DFT results

Ba2Ni3 (space group P-3m1) was studied in rev-vdW-DF2, where its interlayer sliding barrier equals 0.37 meV/Å² and its sliding barrier ΔE_slide (larger value if there are two inequivalent gaps) equals 0.37 meV/Å².

Within r²SCAN+rVV10, 1T-hafnium(IV) telluride is found to have an interlayer sliding barrier of 2.99 meV/Å² and a sliding barrier ΔE_slide (larger value if there are two inequivalent gaps) of 2.99 meV/Å².

BiScTe3 (space group R3m) was studied in r²SCAN+D4, where its interlayer sliding barrier equals 2.45 meV/Å² and its sliding barrier ΔE_slide (larger value if there are two inequivalent gaps) equals 2.45 meV/Å².

copper(II) metasilicate (space group Pmma) was studied in r²SCAN+U+rVV10, where its interlayer sliding barrier equals 13.11 meV/Å² and its sliding barrier ΔE_slide (larger value if there are two inequivalent gaps) equals 13.11 meV/Å².

NiS2O6F2 (space group P-3) was studied in r²SCAN+U+rVV10, where its interlayer sliding barrier equals 5.04 meV/Å² and its sliding barrier ΔE_slide (larger value if there are two inequivalent gaps) equals 5.04 meV/Å².

Within r²SCAN+rVV10, ordered W0.5Mo0.5Se2 (space group Pmma) is found to have an interlayer sliding barrier of 2.85 meV/Å² and a sliding barrier ΔE_slide (larger value if there are two inequivalent gaps) of 2.85 meV/Å².

CoMoC2O4N2H8 (space group P21/c) was studied in r²SCAN+rVV10, where its interlayer sliding barrier equals 7.67 meV/Å² and its sliding barrier ΔE_slide (larger value if there are two inequivalent gaps) equals 7.67 meV/Å².